Simulation summary

Y2RhAuAl4 (space group Amm2) / DFT-r2SCAN / colour CIELAB (L*) 78 / colour CIELAB (a*) 0.00 / colour CIELAB (b*) 5 / colour CIELAB (C*) 5
orthorhombic Zr₄CN (space group Imma), (110) surface plane / DFT-r2SCAN (remark: on (110), nearest to Zr) / barrier to splitting adsorbed H2O in r2SCAN 0.11 eV / transition-state energy for splitting H2O in r2SCAN -0.727 eV
monoclinic Ag₃SbSe₂S₂ (space group C2) / r2SCAN+rVV10 shifted to the HSE06 gap / calculated onset above band gap 0.04 eV / onset of direct absorption at 10 per μm 1.81 eV / direct absorption at 589 nm 23 per μm / efficiency of an ideal solar cell 0.5 μm thick by direct absorption 30.6 %
orthorhombic Sm₂SiO₄Te (space group Pbcm), evaluated at temperature T = 600 K / DFT-r2SCAN / lattice thermal conductivity (a) 1.5 W/(m K) / lattice thermal conductivity (b) 1.8 W/(m K) / lattice thermal conductivity (c) 1.2 W/(m K)
rhombohedral CaZrO₃ (calcium zirconium oxide) (space group R3c) / DFT-r2SCAN / density 4.50 g/cm³ / energy above competing phases 12 meV/atom / cohesive energy 6.84 eV/atom; vs measured: CaZrO3 (perovskite type, Pnma): density 4.621 g/cm³ (X-ray cell volume)
orthorhombic intermetallic Sc₄PtGa₃ (space group Pmm2) / DFT-r2SCAN / mean Bader basin volume (Sc) 12.1 Å³ / mean Bader basin volume (Pt) 29.3 Å³ / mean Bader basin volume (Ga) 25.6 Å³
tetragonal CuCa₂O₂Cl₂ (space group I4/mmm), (100) surface plane, 3.8 Å thick film / DFT-PBEsol / surface energy 0.66 J/m2
wurtzite MgTe (space group P6₃mc), -1.5% biaxial strain parallel to (0001) / DFT-PBEsol / lowest optical phonon at the zone centre (negative if imaginary) 34.53 cm⁻¹ / mean lattice thermal conductivity at 300 K 7.308 W/(m K) / lattice thermal conductivity across the c axis at 300 K 6.805 W/(m K) / lattice thermal conductivity along the c axis at 300 K 8.316 W/(m K) / mean lattice thermal conductivity at 300 K with a single isotope of each element 7.505 W/(m K)
CaIn6Sn (space group P4/mmm) / DFT-r2SCAN / unscreened plasma energy of free electrons 6.63 eV / least unscreened plasma energy over polarisations 6.50 eV / lowest plasmon 11.39 eV / plasmonic quality −ε1/ε2 at 633 nm 1.4 / sunlight absorbed by an opaque piece 16 % / daylight through a 10 nm film 15 %
monoclinic C₁₀H₁₄ClN₃O₂ (space group Cc) / r2SCAN+rVV10 / electrons per atom (filled shells, N 2p) 3.5 / band centre from the valence band top (filled shells, N 2p) -5.48 eV / electrons per atom (filled shells, Cl 3p) 5.7 / band centre from the valence band top (filled shells, Cl 3p) -1.13 eV
orthorhombic intermetallic Ca₆PdIn₅ (space group Immm) / DFT-r2SCAN / absorption of a small sphere in water (400 to 700 nm) 29 μm²/μm³ / absorption of a small sphere in water (700 to 1350 nm) 6.1 μm²/μm³
Hf4AlN2 (space group Cmcm) / DFT-r2SCAN / absorption of a small sphere in water (400 to 700 nm) 15 μm²/μm³ / absorption of a small sphere in water (700 to 1350 nm) 5.7 μm²/μm³
HfTiSi (space group P31m), neutral Hf vacancy, 27-atom cell, from the pure elements / DFT-r2SCAN / defect formation energy 4.56 eV
hexagonal Nb₄AlC₃ (0001)/cubic LaH₂ (111) interface / r2SCAN+rVV10 / work of separation 2.34 J/m² / shortest distance across 1.99 Å / contact potential 2.09 eV
orthorhombic Y₂SeS₂ (space group Immm) / r2SCAN+rVV10 and r2SCAN / strongest infrared line 258 cm-1 / strongest infrared line's intensity 1054 km/mol / total infrared intensity 2574 km/mol / highest polar longitudinal frequency 372 cm-1
rhombohedral Sc₃ZrC₂NHF (space group R3m) / DFT-r2SCAN / net moment 0.00 μB/atom